Calculations on cubic perovskite PbSnO3 with GGA-PBEsol yield a cell volume of 69.15 Å³ and a number of atoms in the cell of 5.

Calculations on Sr2Ag2Se3 (#12) with SevenNet-0 (machine-learned potential) yield a unit cell volume of 736.9 Å³ and a number of formula units Z of 4.

Calculations on CsAs2Se3 (#62) with r2SCAN+rVV10 yield a cell volume of 1471 Å³ and a number of atoms in the cell of 48.

With rev-vdW-DF2, we obtain for ZrBrCl2 (#38) a volume of the conventional unit cell (Z = 4) of 449.0 Å³.